Computed values

crystal  space group  functional  result
Zr₂SnSrO₆  No. 25  SevenNet-l3i5 (machine-learned potential)  unit-cell volume (Z = 1) 150.6 Å³; volume per atom 15.06 Å³
HgAs₂  No. 164  r²SCAN+D4  unit-cell volume 82.11 Å³; number of formula units Z 1